CrOF (space group P-3)
functional: LAK
theoretical excess of the least direct gap over the band gap in LAK: 0.05 eV